Q: What does AM05 give for zinc cobaltite [Fd-3m, No. 227]?
A: The unit cell volume is 520.8 Å³, the number of formula units Z is 8 and the volume per atom is 9.300 Å³.

Task: estimate the r²SCAN result for ZnS [Pm-3m].
Answer: cell volume (Z = 1) 32.03 Å³

Task: estimate the r²SCAN result for LaY2GaO6 [Cmc21, No. 36].
Answer: unit-cell volume 562.8 Å³, number of formula units Z 4 and volume per atom 14.07 Å³

Q: What does r2SCAN+rVV10 give for Ba4PdSb2 [I-42d, No. 122]?
A: The unit cell volume is 1078 Å³, the number of formula units Z is 4 and the volume per atom is 38.51 Å³.

Q: What does HSE06 give for Co2Cu2Ni3 [Cm] (remark: doubtful: the cell isn't fully relaxed)?
A: The unit cell volume (14 atoms) is 166.9 Å³.

Q: What does LDA give for Ti2GeSi [P4/mmm, No. 123]?
A: The cell volume is 57.32 Å³ and the number of formula units Z is 1.

Task: estimate the r2SCAN+rVV10 result for GeSc2STe3 [R3m, No. 160].
Answer: cell volume (hexagonal axes, 21 atoms) 549.2 Å³ and volume per atom 26.15 Å³

Task: estimate the rSCAN result for Al4SbAs3 [P-43m, No. 215].
Answer: cell volume (8 atoms) 195.5 Å³

Q: What does r²SCAN give for GaAlNP [P3m1, No. 156]?
A: The unit-cell volume is 62.01 Å³ and the number of formula units Z is 1.

Q: What does HSE06 give for SrLa2InN [P4/mmm, No. 123]?
A: The volume of the unit cell (5 atoms) is 138.4 Å³.

Q: What does r²SCAN give for Ta4MnGe [P4/mcc, No. 124]?
A: The volume of the unit cell is 199.2 Å³ and the number of atoms in the cell is 12.

Q: What does PET-OMat-S (machine-learned potential) give for CrGe2 [Fmmm, No. 69]?
A: The unit cell volume (Z = 4) is 168.9 Å³.

Task: estimate the PBEsol result for SrMg2Pt [Cmcm, No. 63].
Answer: cell volume V (16 atoms) 386.8 Å³

Q: What does MACE-MPA-0 (machine-learned potential) give for Ti3Pd2PtIn3 [P-62m]?
A: The conventional cell volume (Z = 1) is 161.0 Å³.

Task: estimate the r²SCAN result for Sr3In2N4 [C2/c, No. 15].
Answer: volume of the conventional unit cell 640.1 Å³ and number of atoms in the cell 36

Task: estimate the PBEsol result for Cd5ZnP2BiAs [Amm2, No. 38].
Answer: conventional cell volume (Z = 2) 488.7 Å³

Task: estimate the PBE result for bcc iron.
Answer: unit cell volume (2 atoms) 22.96 Å³

Task: estimate the r²SCAN result for Sr2CaO3 [Fddd].
Answer: unit cell volume (Z = 16) 1539 Å³ and volume per atom 16.03 Å³

Q: What does r²SCAN give for BaCa2Ag2 [P21/m, No. 11]?
A: The unit cell volume is 339.6 Å³ and the number of formula units Z is 2.

Q: What does PET-OMat-S (machine-learned potential) give for MoWAl [I4mm, No. 107]?
A: The volume of the unit cell is 94.21 Å³ and the number of formula units Z is 2.

Q: What does r2SCAN+U give for Tl2CdMnF6 [Fm-3m, No. 225]?
A: The volume of the unit cell is 646.4 Å³, the number of atoms in the cell is 40 and the volume per atom is 16.16 Å³.

Task: estimate the optPBE-vdW result for V6RuCo [Pm-3, No. 200].
Answer: cell volume V 105.1 Å³ and number of formula units Z 1

Task: estimate the PBEsol result for Zn8S5Se3 [P3m1].
Answer: cell volume 326.4 Å³ and number of formula units Z 1

Task: estimate the rVV10 result for tetragonal europium orthovanadate [I41/amd, No. 141].
Answer: cell volume (24 atoms) 345.6 Å³ and volume per atom 14.40 Å³